- monoclinic ordered Mg$_{0.75}$Zn$_{0.25}$O in No. 8: r²SCAN (∂E$_{g}$/∂T)_V at 300 K -0.56 meV/K, electron-phonon zero-point renormalization of the band gap (fixed lattice) -427 meV, explicit electron-phonon contribution to the E$_{g}$ shift at 300 K (zero-point plus thermal) -523 meV
- CaZn2As2 in P-3m1: r²SCAN thermal-expansion term (dE_g/dT)_TE at 300 K -0.07 meV/K, ΔE$_{g}$ from zero-point lattice expansion -13 meV, thermal expansion (TE) correction to the static-lattice bandgap at 300 K -25 meV